According to r2SCAN, an Al12Ta(0001) slab (P6_3/m, #176) (remark: on (0001), next to Al and Ta, at a higher saddle than the lowest, with the bond at 1.87 Å) has an E_TS for N2 dissociation in r2SCAN of 0.44 eV.